First-principles data

Compound  Functional  Remark  Result
hexagonal Pd2Si(10-10) on a cubic TiW(110) [bcc (110)] substrate  r2SCAN+rVV10  -  work of separation per unit area 4.21 J/m^2; shortest film–substrate distance 2.50 Å; contact potential 0.09 eV
tetragonal Nb3B2(100) on a cubic GaSb(110) substrate  r2SCAN+rVV10  this method failed a lab check: work of separation  work of separation per unit area 2.51 J/m^2
WC-type MoP(10-10) on a tetragonal CdSnP2(110) substrate  r2SCAN+rVV10  this method failed a lab check: work of separation  work of separation per unit area 1.09 J/m^2
tetragonal Zr2Ni(101) on an orthorhombic YF3(010) substrate  r2SCAN+rVV10  this method failed a lab check: work of separation  work of separation per unit area 0.93 J/m^2
F-43m BeSe(110) on F-43m CdTe(110)  r2SCAN+rVV10  -  work of separation per unit area 0.196 J/m^2; shortest film–substrate distance 2.56 Å; interfacial dipole 0.305 eV
fcc Au(110) on a monoclinic Sc2Si2O7(010) substrate  r2SCAN+rVV10  this method failed a lab check: work of separation  work of separation per unit area 0.861 J/m^2
Fm-3m GeTe(100) on R3m ZrCl2(0001)  r2SCAN+rVV10  -  work of separation per unit area 0.29 J/m^2; shortest film–substrate distance 3.69 Å
tetragonal PdHg(101) on a fcc Cu(100) substrate, coincidence cell 2  r2SCAN+rVV10  -  work of separation per unit area 2.77 J/m^2; shortest film–substrate distance 2.57 Å; contact potential 0.118 eV
cubic NbN(100) on a tetragonal BaHfN2(001) substrate  r2SCAN+rVV10  this method failed a lab check: work of separation  work of separation per unit area 0.68 J/m^2
rhombohedral Bi2Se3(0001) on a trigonal Li2CeN2(0001) substrate  r2SCAN+rVV10  -  work of separation per unit area 0.48 J/m^2; shortest film–substrate distance 2.53 Å
fcc Pd(110) on a tetragonal Co2B(101) substrate  r2SCAN+rVV10  -  work of separation per unit area 4.47 J/m^2; shortest film–substrate distance 2.11 Å; contact potential 0.38 eV
PbFCl-type NdSF(001) on an orthorhombic PbZrO3(100) substrate  r2SCAN+rVV10  -  work of separation per unit area 0.97 J/m^2; shortest film–substrate distance 2.31 Å; interfacial dipole 0.88 eV